Calculated properties

hexagonal Zr3Ni2Cu4 (space group P-62m) / r2SCAN / magnetic moment per formula unit: 0.00 μB
tetragonal NbCr4N (space group P4/nmm) / r2SCAN / magnetic moment per formula unit: 0.00 μB
monoclinic Na3YIn2S6 (space group C2/m) / r2SCAN / magnetic moment per formula unit: 0.00 μB
orthorhombic GdPd2S (space group Cmcm) / r2SCAN / magnetic moment per formula unit: 0.00 μB
orthorhombic K2CdZnSb2 (space group Pmma) / r2SCAN+rVV10 / magnetic moment per formula unit: 0.00 μB
tetragonal LuB3C (space group P4/mbm) / r2SCAN / magnetic moment per formula unit: 0.00 μB
hexagonal CaRu6P4 (space group P-6m2) / r2SCAN / magnetic moment per formula unit: 0.00 μB
orthorhombic CuGe2 (space group Cmcm) / r2SCAN / magnetic moment per formula unit: 0.00 μB
cubic Mg3GaN (space group Pm-3m) / HSE06 / magnetic moment per formula unit: 0.00 μB
hexagonal Na3AgCr2O6 (space group P6_322) / PBE+U (remark: another spin order may be lower) / magnetic moment per formula unit: 4.00 μB
cubic Ag3Sn5P6 (space group I-43m) / r2SCAN / magnetic moment per formula unit: 0.00 μB
tetragonal Sr2CoO2Cl2 (space group I4/mmm) / BLYP (remark: other calculations of this phase find no net moment) / magnetic moment per formula unit: 2.46 μB